Computed values

Calculations on Rb3GdBr6 (C2) with r²SCAN+rVV10 yield a conventional cell volume of 863.0 Å³ and a number of atoms in the cell of 20.

With MACE-MPA-0 (machine-learned potential), we obtain for NbW2 (Fmmm) a unit cell volume of 200.5 Å³ and a number of atoms in the cell of 12.

Calculations on WSiGe (P3$_{2}$12, #153) with GGA-PBEsol yield a unit cell volume (Z = 3) of 126.9 Å³ and a volume per atom of 14.10 Å³.

Calculations on Rh with r²SCAN yield a unit cell volume of 55.07 Å³ and a number of atoms in the cell of 4.

With r²SCAN, we obtain for BeMg2CdTe4 (Cm) a cell volume (Z = 2) of 497.5 Å³ and a volume per atom of 31.09 Å³.

With GFN1-xTB (tight binding), we obtain for ordered Zr$_{0.5}$Ti$_{0.5}$Se$_{2}$ (I$\bar{4}$m2, #119) a volume of the unit cell of 279.5 Å³, a number of atoms in the cell of 12 and a volume per atom of 23.29 Å³.

Calculations on epsilon-W$_{2}$C with mBEEF yield a volume of the conventional unit cell (Z = 3) of 109.8 Å³.

With PET-OMat-S (machine-learned potential), we obtain for YNbMo4 (F-43m, no. 216) a conventional cell volume (Z = 4) of 444.0 Å³.

With GGA-PBEsol, we obtain for Ca$_{2}$Au$_{3}$Ga (Pmm2, #25) a conventional cell volume (6 atoms) of 129.2 Å³ and a volume per atom of 21.53 Å³.

Calculations on Mg4SSeTe2 (Imm2, no. 44) with GGA-PBE yield a conventional cell volume of 743.5 Å³ and a number of formula units Z of 4.

Calculations on rock-salt LiCl (Fm-3m) with GGA-PBEsol yield a unit-cell volume of 129.8 Å³ and a number of atoms in the cell of 8.

With MS2, we obtain for Si$_{3}$Sb$_{4}$ (Fd$\bar{3}$m, #227) a cell volume of 1423 Å³, a number of atoms in the cell of 56 and a volume per atom of 25.41 Å³.

Calculations on B$_{5}$N$_{2}$As$_{2}$Sb (R3m, #160) with HISS yield a cell volume (hexagonal axes, Z = 3) of 336.7 Å³.

Calculations on NbCd3 (Pm-3m) with vdW-DF-cx yield a cell volume V of 76.11 Å³ and a number of formula units Z of 1.

Calculations on TiTaMo (Imma, #74) with GGA-PBEsol yield a unit cell volume (Z = 4) of 197.6 Å³ and a volume per atom of 16.47 Å³.

Calculations on BiSbSe$_{3}$ (C2/m, #12) with PBE+D3(BJ) yield a unit-cell volume (20 atoms) of 543.0 Å³ and a volume per atom of 27.15 Å³.

With r²SCAN, we obtain for Zr$_{2}$Al$_{3}$C$_{4}$ (P6$_{3}$/mmc, #194) a cell volume of 215.8 Å³ and a number of formula units Z of 2.

Calculations on beta-Al2TiO5 (Cmcm) with r²SCAN yield a unit cell volume (Z = 4) of 324.8 Å³ and a volume per atom of 10.15 Å³.

Calculations on MgAg2In (Fm-3m) with GGA-PBEsol yield a unit-cell volume of 292.7 Å³, a number of formula units Z of 4 and a volume per atom of 18.29 Å³.

With r²SCAN+rVV10, we obtain for SiTeO$_{5}$ (I$\bar{4}$, #82) a unit cell volume (14 atoms) of 149.4 Å³.

With GGA-PBEsol, we obtain for Lu$_{2}$Y (R$\bar{3}$m, #166) a cell volume V (hexagonal axes) of 257.8 Å³ and a number of formula units Z of 3.

With rMS-RPBEl, we obtain for Ta2WAl3 (R-3m) a unit cell volume (hexagonal axes) of 289.4 Å³ and a number of atoms in the cell of 18.

With HSE, we obtain for Hg$_{3}$Zn$_{3}$Se$_{4}$Te$_{2}$ (Cm, #8) a unit-cell volume of 676.6 Å³ and a number of formula units Z of 2.

Calculations on ordered Ga$_{0.5}$Sc$_{0.5}$N (P3m1, #156) with PET-OMAD-S (machine-learned potential) yield a volume of the unit cell of 153.1 Å³ and a number of atoms in the cell of 12.

Calculations on Au4Cu2Zn3 (C2/m) with r²SCAN yield a unit cell volume (18 atoms) of 270.2 Å³ and a volume per atom of 15.01 Å³.

Calculations on TiBiFe2O6 (R3, no. 146) with GGA-PBEsol (remark: not the ground state) yield a cell volume (hexagonal axes, 30 atoms) of 344.5 Å³.

With MACE-MPA-0+D3(BJ) (machine-learned potential), we obtain for wurtzite InP (P6$_{3}$mc, #186) a unit cell volume (4 atoms) of 103.5 Å³.

With r²SCAN, we obtain for Nb4Cd3 (I4/mmm) a cell volume of 273.5 Å³ and a number of formula units Z of 2.

Calculations on Si (Ia-3) with LDA yield a unit cell volume (16 atoms) of 284.0 Å³.

With r²SCAN+D3(BJ), we obtain for HfZrTi$_{2}$S$_{4}$Se$_{4}$ (C2/m, #12) a unit cell volume of 533.9 Å³, a number of atoms in the cell of 24 and a volume per atom of 22.25 Å³.

Calculations on YAuF6 (Cmme, no. 67) with r²SCAN yield a cell volume V of 486.4 Å³ and a number of formula units Z of 4.

Calculations on Sr7CaCoFe7O24 (R3m) with r²SCAN+U yield a cell volume V (hexagonal axes, 120 atoms) of 1351 Å³.